Calculated properties

Calculations on magnesium zinc telluride (Mg2ZnTe3) in Cc with r2SCAN+rVV10 yield a lattice thermal conductivity in its best direction at 300 K by the Boltzmann equation in r2SCAN of 10.67 W/(m K).

With DFT-r2SCAN, we obtain for Ca2NCl in R-3m a r2SCAN gap without the coupling of 2.71 eV.

Calculations on NBrCl in P-1 with r2SCAN+rVV10 shifted to the HSE06 gap yield a refractive index at long wavelengths of 2.00, an electronic permittivity of 3.99, a refractive index at 589 nm of 2.10, a birefringence at long wavelengths of 0.848, a birefringence at 589 nm of 1.013 and a Abbe number of 12.

Calculations on cesium neptunium telluride (Cs2NpTe3) in Cmcm with r2SCAN+rVV10 yield a net magnetic moment of 0.00 μB per atom.

With r2SCAN+SOC, we obtain for holes in alpha-As2Se3 a highest power factor over relaxation time (300 K) of 10 ×10¹⁰ W/(m K² s), a highest power factor over relaxation time (600 K) of 20 ×10¹⁰ W/(m K² s) and a highest power factor over relaxation time (900 K) of 27 ×10¹⁰ W/(m K² s).

With DFT-r2SCAN, we obtain for Mg7Ag2Ga intermetallic in P3m1 a unscreened plasma energy of free electrons of 5.65 eV, a least unscreened plasma energy over polarisations of 4.91 eV, a lowest plasmon of 10.24 eV, a plasmonic quality −ε1/ε2 at 633 nm of 0.54, a sunlight absorbed by an opaque piece of 25 % and a daylight through a 10 nm film of 16 %.

Calculations on TmMg(100) [Pm-3m] grown on ZnSiAs2(100) [I-42d] with r2SCAN+rVV10 (remark: this method failed a lab check: work of separation) yield a work of separation of 2.77 J/m².

Calculations on HfCo6Zn5 intermetallic in Cmmm with DFT-r2SCAN yield a nearest neighbours (Co–Zn) of 2.44 Å and a nearest neighbours (Hf–Co) of 2.57 Å.